First-principles data

Task: estimate the r2SCAN+U shifted to the HSE06 gap result for CsCuCrF6 (Imma, no. 74).
Answer: static index of refraction (electronic only) 1.51, clamped-ion dielectric permittivity ε(∞) 2.28, index of refraction n for 589 nm light 1.52, birefringence Δn at long wavelengths 0.049, birefringence value (Δn) at λ = 589 nm 0.054 and V-number 62

Task: estimate the r2SCAN+rVV10 result for AlTi4N3(0001)/YScO3(100).
Answer: shortest nearest-neighbour distance across the interface 1.97 angstrom and interfacial dipole shift 2.43 eV

Task: estimate the PET-OMat-S (machine-learned potential) result for TiCoP (F-43m, no. 216).
Answer: formation enthalpy -1.02 eV/atom

Q: What does DFT-HSE06 give for ordered Rb0.5K0.5FeI4 (C2/m, no. 12)?
A: The size of the largest magnetic moment inside any iron atomic sphere is 3.88 μ_B and the size of the largest magnetic moment inside any iodine atomic sphere is 0.13 μ_B.

Task: estimate the r2SCAN with HSE06 band edges result for crystalline Re3Os deposited on HfSiO4 (remark: a learned potential made the glass; doubtful).
Answer: φBp 4.092 eV

Q: What does r2SCAN+rVV10 give for C7H11N3O2S (P-1, no. 2)?
A: The mean Bader atomic volume of carbon is 8.4 Å^3, the mean Bader atomic volume of hydrogen is 6.2 Å^3, the mean Bader atomic volume of oxygen is 16.4 Å^3, the mean Bader atomic volume of nitrogen is 11.0 Å^3 and the mean Bader atomic volume of sulfur is 27.2 Å^3.

Task: estimate the r2SCAN+rVV10 result for C15H11Br2MnN3 (C2/c, no. 15).
Answer: energy above the hull (EAH) 187 meV atom⁻¹, cohesive energy of the solid 5.18 eV/atom and calculated density 2.08 g/cm3

Q: What does DFT-r2SCAN give for a GdSi/Si(110) stack?
A: The interfacial energy is 0.934 J/m².

Task: estimate the DFT-HSE06 result for a platinum antisite on the germanium site in PtIn6Ge2O9 (Fm-3m, no. 225).
Answer: (−4/−3) level relative to the valence band maximum 2.22 eV and (−4/−3) level's depth below the conduction band minimum 0.33 eV

Task: estimate the DFT-r2SCAN result for LaAg4Zn2 (I4/mmm, no. 139).
Answer: calculated energy band gap 0.00 eV

Q: What does DFT-HSE06 give for the (110) facet of Au2AgZn (P4/mmm, no. 123) (4.2 Å film) (remark: doubtful)?
A: The work function is 4.46 eV.

Task: estimate the r2SCAN+rVV10 result for the (01-1) surface of C18H16CdN14O2 (P-1) (ending in H2N over HN).
Answer: surface energy per unit area 0.21 J/m²